Calculated properties

- Sc6As2P3S (space group C2/m): DFT-r2SCAN ω_p 3.42 eV, r.m.s. Fermi speed 7.08 ×10⁵ m/s, electrical resistivity times electron MFP 30.5 ×10⁻¹⁶ Ω m², lowest free-carrier plasma energy 3.03 eV, plasma frequency along the direction where it is highest 3.68 eV, ρλ product along the best axis 26.9 ×10⁻¹⁶ Ω m²
- Sr2Pd4AuSn3 (space group P-4m2): DFT-r2SCAN ω_p 4.88 eV, r.m.s. Fermi speed 6.77 ×10⁵ m/s, electrical resistivity times electron MFP 14.3 ×10⁻¹⁶ Ω m², lowest free-carrier plasma energy 3.57 eV, plasma frequency along the direction where it is highest 5.42 eV, ρλ product along the best axis 11.5 ×10⁻¹⁶ Ω m²
- orthorhombic Mg6NiAg5 (space group Immm): DFT-r2SCAN ω_p 6.97 eV, r.m.s. Fermi speed 10.1 ×10⁵ m/s, electrical resistivity times electron MFP 10.7 ×10⁻¹⁶ Ω m², lowest free-carrier plasma energy 6.74 eV, plasma frequency along the direction where it is highest 7.19 eV, ρλ product along the best axis 10.2 ×10⁻¹⁶ Ω m²
- Mg3ZnAl12 (space group P4/mmm): DFT-r2SCAN ω_p 8.77 eV, r.m.s. Fermi speed 11.9 ×10⁵ m/s, electrical resistivity times electron MFP 8.02 ×10⁻¹⁶ Ω m², lowest free-carrier plasma energy 8.13 eV, plasma frequency along the direction where it is highest 9.08 eV, ρλ product along the best axis 7.53 ×10⁻¹⁶ Ω m²
- trigonal V10Si6C (space group P-31m): DFT-r2SCAN ω_p 2.86 eV, r.m.s. Fermi speed 2.28 ×10⁵ m/s, electrical resistivity times electron MFP 14.8 ×10⁻¹⁶ Ω m², lowest free-carrier plasma energy 2.83 eV, plasma frequency along the direction where it is highest 2.93 eV, ρλ product along the best axis 14.7 ×10⁻¹⁶ Ω m²
- tetragonal NiRh2Pt (space group P4/mmm): DFT-r2SCAN ω_p 7.27 eV, r.m.s. Fermi speed 5.20 ×10⁵ m/s, electrical resistivity times electron MFP 5.25 ×10⁻¹⁶ Ω m², lowest free-carrier plasma energy 7.16 eV, plasma frequency along the direction where it is highest 7.48 eV, ρλ product along the best axis 5.12 ×10⁻¹⁶ Ω m²
- orthorhombic ScZrNi2Al4 (space group Amm2): DFT-r2SCAN ω_p 3.27 eV, r.m.s. Fermi speed 5.02 ×10⁵ m/s, electrical resistivity times electron MFP 25.4 ×10⁻¹⁶ Ω m², lowest free-carrier plasma energy 1.59 eV, plasma frequency along the direction where it is highest 3.88 eV, ρλ product along the best axis 17.9 ×10⁻¹⁶ Ω m²
- cubic LaRh3C (space group Pm-3m): DFT-r2SCAN ω_p 2.99 eV, r.m.s. Fermi speed 5.46 ×10⁵ m/s, electrical resistivity times electron MFP 34.0 ×10⁻¹⁶ Ω m²
- monoclinic Pt3AuB (space group C2/m): DFT-r2SCAN ω_p 5.91 eV, r.m.s. Fermi speed 8.04 ×10⁵ m/s, electrical resistivity times electron MFP 12.0 ×10⁻¹⁶ Ω m², lowest free-carrier plasma energy 5.28 eV, plasma frequency along the direction where it is highest 6.29 eV, ρλ product along the best axis 10.5 ×10⁻¹⁶ Ω m²
- rhombohedral Y8CSe3S4 (space group R-3m): DFT-r2SCAN ω_p 3.27 eV, r.m.s. Fermi speed 4.66 ×10⁵ m/s, electrical resistivity times electron MFP 23.7 ×10⁻¹⁶ Ω m², lowest free-carrier plasma energy 3.26 eV, plasma frequency along the direction where it is highest 3.27 eV, ρλ product along the best axis 23.5 ×10⁻¹⁶ Ω m²
- tetragonal Rh4Zn2GaSi (space group P4/mmm): DFT-r2SCAN ω_p 4.85 eV, r.m.s. Fermi speed 7.96 ×10⁵ m/s, electrical resistivity times electron MFP 20.7 ×10⁻¹⁶ Ω m², lowest free-carrier plasma energy 4.82 eV, plasma frequency along the direction where it is highest 4.87 eV, ρλ product along the best axis 20.4 ×10⁻¹⁶ Ω m²
- Ba2Cu3AuSb4 (space group P-4m2): DFT-r2SCAN ω_p 4.32 eV, r.m.s. Fermi speed 7.14 ×10⁵ m/s, electrical resistivity times electron MFP 20.4 ×10⁻¹⁶ Ω m², lowest free-carrier plasma energy 2.18 eV, plasma frequency along the direction where it is highest 5.06 eV, ρλ product along the best axis 15.3 ×10⁻¹⁶ Ω m²
- tetragonal Ba8P5Se (space group I-4): r2SCAN+rVV10 ω_p 1.04 eV, r.m.s. Fermi speed 1.27 ×10⁵ m/s, electrical resistivity times electron MFP 67.8 ×10⁻¹⁶ Ω m², lowest free-carrier plasma energy 1.01 eV, plasma frequency along the direction where it is highest 1.10 eV, ρλ product along the best axis 58.3 ×10⁻¹⁶ Ω m²
- rhombohedral LaMgAu4Ga2 (space group R-3m): DFT-r2SCAN ω_p 5.24 eV, r.m.s. Fermi speed 7.73 ×10⁵ m/s, electrical resistivity times electron MFP 14.6 ×10⁻¹⁶ Ω m², lowest free-carrier plasma energy 3.51 eV, plasma frequency along the direction where it is highest 5.92 eV, ρλ product along the best axis 11.9 ×10⁻¹⁶ Ω m²
- tetragonal Mn2CuAl3 (space group P4/mmm): DFT-r2SCAN ω_p 4.22 eV, r.m.s. Fermi speed 5.05 ×10⁵ m/s, electrical resistivity times electron MFP 15.5 ×10⁻¹⁶ Ω m², lowest free-carrier plasma energy 3.78 eV, plasma frequency along the direction where it is highest 5.00 eV, ρλ product along the best axis 13.1 ×10⁻¹⁶ Ω m²
- BaPd4Ag8 (space group I4/mmm): DFT-r2SCAN ω_p 4.78 eV, r.m.s. Fermi speed 7.70 ×10⁵ m/s, electrical resistivity times electron MFP 17.2 ×10⁻¹⁶ Ω m², lowest free-carrier plasma energy 4.69 eV, plasma frequency along the direction where it is highest 4.82 eV, ρλ product along the best axis 17.1 ×10⁻¹⁶ Ω m²